Computed values

r2SCAN+rVV10 gives RbLaHgS3 (Cmcm, orthorhombic) a volume of 28.6 Å³/atom.